Calculated properties

rVV10 predicts that SnHgSeTe in Pmc2$_{1}$, orthorhombic has a cell volume of 237.1 Å³ and a number of atoms in the cell of 8.

vdW-DF-cx predicts that S in P3$_{1}$21, trigonal has a unit cell volume (3 atoms) of 70.15 Å³ and a volume per atom of 23.38 Å³.